DFT results

At the HSE06 with spin-orbit coupling level, rhombohedral Bi2Te3 shows a signed inversion gap at the HSE06 level (positive if normal, negative if inverted) of -0.56 eV, a HSE06 band gap including spin–orbit coupling of 0.15 eV and a topological gap (HSE06) of 0.15 eV.